Computed values

With r2SCAN, we obtain for TbPd2Si in Pnma (remark: metallic, and in good metals electrons carry most of the heat) a bulk over shear modulus of 2.68, a longitudinal sound speed of 4.65 km/s, a transverse sound speed of 2.32 km/s, a mean sound speed of 2.60 km/s, a Debye temperature of 298 K and a minimum lattice thermal conductivity of 0.77 W/(m K). Calculations on YAu8Al2 in C2/m with r2SCAN (remark: metallic, and in good metals electrons carry most of the heat) yield a bulk over shear modulus of 5.98, a longitudinal sound speed of 3.23 km/s, a transverse sound speed of 1.19 km/s, a mean sound speed of 1.35 km/s, a Debye temperature of 153 K and a minimum lattice thermal conductivity of 0.45 W/(m K). Calculations on C12H12AgK5N2O22S4 in P-1 with r2SCAN+rVV10 yield a bulk over shear modulus of 2.24, a longitudinal sound speed of 4.43 km/s, a transverse sound speed of 2.35 km/s, a mean sound speed of 2.62 km/s, a Debye temperature of 346 K and a minimum lattice thermal conductivity of 1.0 W/(m K). With r2SCAN, we obtain for Eu2Ru2O7 in Fd-3m a bulk over shear modulus of 2.12, a longitudinal sound speed of 6.25 km/s, a transverse sound speed of 3.37 km/s, a mean sound speed of 3.76 km/s, a Debye temperature of 483 K and a minimum lattice thermal conductivity of 1.3 W/(m K). Calculations on Rh5GaB2 in Immm with r2SCAN (remark: metallic, and in good metals electrons carry most of the heat) yield a bulk over shear modulus of 2.90, a longitudinal sound speed of 5.77 km/s, a transverse sound speed of 2.81 km/s, a mean sound speed of 3.15 km/s, a Debye temperature of 408 K and a minimum lattice thermal conductivity of 1.2 W/(m K). With r2SCAN+rVV10, we obtain for C16H14CdN6S4 in P-1 a bulk over shear modulus of 2.94, a longitudinal sound speed of 3.68 km/s, a transverse sound speed of 1.78 km/s, a mean sound speed of 2.00 km/s, a Debye temperature of 258 K and a minimum lattice thermal conductivity of 0.76 W/(m K). Calculations on ordered LaAg2In0.5Al1.5 in P-4m2 with r2SCAN (remark: metallic, and in good metals electrons carry most of the heat) yield a bulk over shear modulus of 2.58, a longitudinal sound speed of 4.21 km/s, a transverse sound speed of 2.13 km/s, a mean sound speed of 2.39 km/s, a Debye temperature of 253 K and a minimum lattice thermal conductivity of 0.60 W/(m K). With r2SCAN, we obtain for NiPd6Zn2 in Fmmm (remark: metallic, and in good metals electrons carry most of the heat) a bulk over shear modulus of 2.99, a longitudinal sound speed of 4.74 km/s, a transverse sound speed of 2.28 km/s, a mean sound speed of 2.56 km/s, a Debye temperature of 316 K and a minimum lattice thermal conductivity of 0.89 W/(m K). Calculations on C12H13BrO3 in P2_1 with r2SCAN+rVV10 yield a bulk over shear modulus of 1.98, a longitudinal sound speed of 3.59 km/s, a transverse sound speed of 1.98 km/s, a mean sound speed of 2.20 km/s, a Debye temperature of 314 K and a minimum lattice thermal conductivity of 0.96 W/(m K). With r2SCAN, we obtain for MoSb2Se in P21/c (remark: metallic, and in good metals electrons carry most of the heat) a bulk over shear modulus of 1.65, a longitudinal sound speed of 3.57 km/s, a transverse sound speed of 2.07 km/s, a mean sound speed of 2.29 km/s, a Debye temperature of 232 K and a minimum lattice thermal conductivity of 0.50 W/(m K). With r2SCAN, we obtain for Fe2AlGe in P4/mmm (remark: metallic, and in good metals electrons carry most of the heat) a bulk over shear modulus of 1.95, a longitudinal sound speed of 5.07 km/s, a transverse sound speed of 2.80 km/s, a mean sound speed of 3.12 km/s, a Debye temperature of 403 K and a minimum lattice thermal conductivity of 1.1 W/(m K). Calculations on La2Ni7Al12 in P-6 with r2SCAN (remark: metallic, and in good metals electrons carry most of the heat) yield a bulk over shear modulus of 2.23, a longitudinal sound speed of 6.04 km/s, a transverse sound speed of 3.20 km/s, a mean sound speed of 3.58 km/s, a Debye temperature of 428 K and a minimum lattice thermal conductivity of 1.1 W/(m K). Calculations on Ge(BF4)2 in C2 with r2SCAN+rVV10 yield a bulk over shear modulus of 1.73, a longitudinal sound speed of 3.83 km/s, a transverse sound speed of 2.19 km/s, a mean sound speed of 2.43 km/s, a Debye temperature of 320 K and a minimum lattice thermal conductivity of 0.89 W/(m K). Calculations on M′-SmTaO4 with r2SCAN yield a bulk over shear modulus of 2.17, a longitudinal sound speed of 5.56 km/s, a transverse sound speed of 2.97 km/s, a mean sound speed of 3.32 km/s, a Debye temperature of 422 K and a minimum lattice thermal conductivity of 1.2 W/(m K). Calculations on PdTaF6 in C2/m with r2SCAN+rVV10 yield a bulk over shear modulus of 2.31, a longitudinal sound speed of 2.79 km/s, a transverse sound speed of 1.46 km/s, a mean sound speed of 1.64 km/s, a Debye temperature of 200 K and a minimum lattice thermal conductivity of 0.53 W/(m K). Calculations on CaAu12 in I4/mmm with r2SCAN (remark: metallic, and in good metals electrons carry most of the heat) yield a bulk over shear modulus of 6.33, a longitudinal sound speed of 3.06 km/s, a transverse sound speed of 1.10 km/s, a mean sound speed of 1.25 km/s, a Debye temperature of 140 K and a minimum lattice thermal conductivity of 0.41 W/(m K). With r2SCAN, we obtain for LaPd4In3 in R-3m (remark: metallic, and in good metals electrons carry most of the heat) a bulk over shear modulus of 3.55, a longitudinal sound speed of 3.77 km/s, a transverse sound speed of 1.71 km/s, a mean sound speed of 1.93 km/s, a Debye temperature of 211 K and a minimum lattice thermal conductivity of 0.54 W/(m K). With r2SCAN, we obtain for CoNi in P-6m2 (remark: metallic, and in good metals electrons carry most of the heat) a bulk over shear modulus of 2.24, a longitudinal sound speed of 6.25 km/s, a transverse sound speed of 3.31 km/s, a mean sound speed of 3.70 km/s, a Debye temperature of 501 K and a minimum lattice thermal conductivity of 1.5 W/(m K). Calculations on CoRh5Ga6 in Immm with r2SCAN (remark: metallic, and in good metals electrons carry most of the heat) yield a bulk over shear modulus of 2.90, a longitudinal sound speed of 5.31 km/s, a transverse sound speed of 2.58 km/s, a mean sound speed of 2.90 km/s, a Debye temperature of 365 K and a minimum lattice thermal conductivity of 1.0 W/(m K). With r2SCAN, we obtain for V6MnCo in P4/mmm (remark: metallic, and in good metals electrons carry most of the heat) a bulk over shear modulus of 2.14, a longitudinal sound speed of 6.12 km/s, a transverse sound speed of 3.28 km/s, a mean sound speed of 3.67 km/s, a Debye temperature of 471 K and a minimum lattice thermal conductivity of 1.3 W/(m K). With r2SCAN, we obtain for Ti3NbSn2 in P-3m1 (remark: metallic, and in good metals electrons carry most of the heat) a bulk over shear modulus of 2.23, a longitudinal sound speed of 5.31 km/s, a transverse sound speed of 2.81 km/s, a mean sound speed of 3.14 km/s, a Debye temperature of 356 K and a minimum lattice thermal conductivity of 0.88 W/(m K). With r2SCAN+rVV10, we obtain for Ba3P2O in Pbam a bulk over shear modulus of 1.91, a longitudinal sound speed of 3.86 km/s, a transverse sound speed of 2.15 km/s, a mean sound speed of 2.39 km/s, a Debye temperature of 239 K and a minimum lattice thermal conductivity of 0.51 W/(m K). With r2SCAN, we obtain for MnCo3B4 in Pm (remark: metallic, and in good metals electrons carry most of the heat) a bulk over shear modulus of 1.89, a longitudinal sound speed of 7.93 km/s, a transverse sound speed of 4.42 km/s, a mean sound speed of 4.92 km/s, a Debye temperature of 738 K and a minimum lattice thermal conductivity of 2.4 W/(m K). Calculations on C6H22Cl4N2Sn in P-1 with r2SCAN+rVV10 yield a bulk over shear modulus of 2.08, a longitudinal sound speed of 3.66 km/s, a transverse sound speed of 1.98 km/s, a mean sound speed of 2.21 km/s, a Debye temperature of 303 K and a minimum lattice thermal conductivity of 0.90 W/(m K).